compound, space group, case, method, phonon frequency at 50% of cumulative κ_lat (grain size 100 nm) [cm⁻¹], phonon frequency at 90% of cumulative κ_lat (grain size 100 nm) [cm⁻¹]
Nd3TaO7, C2221, at a temperature of 600 K, r2SCAN meta-GGA, 59, 281
ZnP2S6, C2/c, at a temperature of 300 K, r2SCAN meta-GGA, 48, 195
cesium tetrachloroplatinate, P4/mmm, at a temperature of 300 K, r²SCAN+rVV10, 26, 52
LaYbS3, Pnma, at 600 K, r2SCAN meta-GGA, 46, 121
Dy(SeO3)Cl, Pnma, at a temperature of 600 K, r2SCAN meta-GGA, 46, 208
perovskite holmium chromite, -, at a temperature of 600 K, r²SCAN+U, 73, 305
rock salt potassium fluoride, -, at a temperature of 300 K, r2SCAN meta-GGA, 99, 157
PtGeS3, C2/m, at a temperature of 300 K, r²SCAN+rVV10, 79, 157
Ba2VO(PO4)2, C2/c, at 300 K, r²SCAN+U, 61, 429
Ca3GeO, Pnma, at a temperature of 600 K, r2SCAN meta-GGA, 115, 308
Y4CoCr3O12, P-1, at a temperature of 300 K, r²SCAN+U, 96, 284
GdY7O12, I212121, at 600 K, r2SCAN meta-GGA, 68, 165